DFT results

formula	space group	functional	remark	result
α-Cu(NO3)2	-	r²SCAN+U+rVV10	-	volume of the conventional unit cell 445.7 Å³; number of atoms in the cell 36; volume per atom 12.38 Å³
fcc Ag	-	r²SCAN+rVV10	-	volume of the conventional unit cell (4 atoms) 67.76 Å³
CoFe	P-6m2	SevenNet-0 (machine-learned potential)	-	volume of the conventional unit cell 22.66 Å³; number of atoms in the cell 2; volume per atom 11.33 Å³
InAl3As2P2	P3m1	r2SCAN	-	volume of the conventional unit cell 183.7 Å³; number of formula units Z 1
ScInCS	P3m1	r²SCAN+rVV10	-	volume of the conventional unit cell (4 atoms) 82.01 Å³
CaTiIr2	P4/mmm	r2SCAN	-	volume of the conventional unit cell (4 atoms) 68.32 Å³
PdPt4Au	C2/m	PBEsol	-	volume of the conventional unit cell (72 atoms) 1099 Å³; volume per atom 15.26 Å³
Sc3IrZn2	I4/mmm	PET-OMat-S (machine-learned potential)	-	volume of the conventional unit cell (Z = 4) 432.0 Å³
Cs2Al2SO3	R-3m	LDA	-	volume of the conventional unit cell (hexagonal axes) 470.1 Å³; number of formula units Z 3
1T-PtSe2	P-3m1	PBE+D3(BJ)	-	volume of the conventional unit cell 59.30 Å³; number of formula units Z 1
cubic Laves phase LaAl2	-	PET-OMat-S (machine-learned potential)	-	volume of the conventional unit cell 542.0 Å³; number of formula units Z 8
Ta2VN5	P-1	r2SCAN	-	volume of the conventional unit cell (16 atoms) 197.6 Å³
CaUSi4	Pmma	SevenNet-0 (machine-learned potential)	not the ground state	volume of the conventional unit cell 230.4 Å³; number of atoms in the cell 12; volume per atom 19.20 Å³
Ga2B2AsPSb2	C2	PET-OMat-S+D3(BJ) (machine-learned potential)	-	volume of the conventional unit cell (Z = 2) 310.7 Å³
AgMgSn2Se4	P2/m	r2SCAN	-	volume of the conventional unit cell 188.9 Å³; number of formula units Z 1
PbSi8C	R3m	r2SCAN	-	volume of the conventional unit cell (hexagonal axes, Z = 3) 592.0 Å³
Si3H4	P3	r2SCAN	-	volume of the conventional unit cell (7 atoms) 100.1 Å³
W2Ta2C3	C2/m	PBEsol	-	volume of the conventional unit cell (14 atoms) 162.2 Å³; volume per atom 11.59 Å³
KLi6IrO6	R-3m	r2SCAN	-	volume of the conventional unit cell (hexagonal axes) 409.9 Å³; number of atoms in the cell 42; volume per atom 9.760 Å³
gamma-TiCu	P4/nmm	LDA	-	volume of the conventional unit cell (Z = 2) 53.52 Å³
LaCo	P21/m	HSEsol	-	volume of the conventional unit cell (4 atoms) 88.77 Å³; volume per atom 22.19 Å³
LaPtNi2Pd2	Cmmm	PBEsol	-	volume of the conventional unit cell 196.3 Å³; number of atoms in the cell 12; volume per atom 16.36 Å³
Cs6K4Pd3Pt2C10	C2/m	r2SCAN	-	volume of the conventional unit cell 1358 Å³; number of formula units Z 2
PbBiO2F	P21/m	r2SCAN	-	volume of the conventional unit cell (Z = 2) 182.4 Å³
LaIn3	I4/mmm	MACE-MPA-0 (machine-learned potential)	-	volume of the conventional unit cell (8 atoms) 224.5 Å³
GeSi4	R3m	PET-OMAD-S (machine-learned potential)	-	volume of the conventional unit cell (hexagonal axes) 614.5 Å³; number of formula units Z 6; volume per atom 20.48 Å³
Sc2InY2N5	I4mm	LAK	-	volume of the conventional unit cell 267.9 Å³; number of atoms in the cell 20
In2GeSiSe2	R3m	HSE06+D3	-	volume of the conventional unit cell (hexagonal axes, 18 atoms) 462.4 Å³
Cd	P6/mmm	SCAN	-	volume of the conventional unit cell 65.94 Å³; number of atoms in the cell 3
Ti2RuCoSb2	R3m	r2SCAN	-	volume of the conventional unit cell (hexagonal axes) 323.5 Å³; number of atoms in the cell 18
CuSn5O6	P4mm	rev-vdW-DF2	-	volume of the conventional unit cell 205.5 Å³; number of formula units Z 1
zinc-blende GaN	F-43m	PET-OMAD-S+D3(BJ) (machine-learned potential)	-	volume of the conventional unit cell 89.50 Å³; number of formula units Z 4